DFT results

Crystal  Space group  System  Functional  Remark  Lowest stable q [e]
α-Al2O3  R-3c  C(Al)-Y(Al) associate  hybrid DFT (HSE06)  C_Al–Y_Al(-5) can rearrange into a lower defect; C_Al–Y_Al(-5) has rearranged away from the named sites; the host may rearrange around C_Al–Y_Al(-5); C_Al–Y_Al(-5) may not be converged; shallow levels aren't counted  -5
monoclinic ZrO2  P21/c  Ti on Zr's site next to interstitial F  hybrid DFT (HSE06)  Ti_Zr–F_i can rearrange into a lower defect; shallow levels aren't counted  -2